First-principles data

At the DFT (r2SCAN) level, a (40-1) slab of K4BaNb5O15 (space group C2/m, monoclinic) shows a γ_surf of 1.00 J/m².